Y$_{11}$Al$_{20}$MoO$_{48}$ in F222, No. 22 | r²SCAN | magnetic moment: 3.00 μB/formula unit
MnSn$_3$O$_8$ in P2/c, No. 13 | r²SCAN+rVV10 | magnetic moment: 0.00 μB/formula unit